formula & symmetry & method & bulk modulus [GPa] \\
\hline
tetragonal Au$_8$PtSc & P4/m & r²SCAN & 158 \\